Simulation summary

We ran r2SCAN+rVV10 on La4GeTe2Se in P2/m and found that its elastic constant (C46) is 22.9 GPa.